Computed values

compound; symmetry; functional; wavelength of the dip in reflectivity [nm]; reflectance at the local minimum of the reflection spectrum [%]
orthorhombic Ca2Pd2Ag; #71; r²SCAN; 620; 47
Mg3RhAg2; P4/mmm; r²SCAN; 460; 58
rhombohedral K2CoBr6; #166; r²SCAN+U+rVV10; 680; 2
Y2HfIr4Ge3; P-4m2; r²SCAN; 570; 42
tetragonal LaY2Ru2; #127; r²SCAN; 440; 56
hexagonal La3IrIn3Sn2; #189; r²SCAN; 610; 48
tetragonal Hf2Pd3Cu; #99; r²SCAN; 650; 32
tetragonal Mn6FeCo; #123; r²SCAN; 390; 52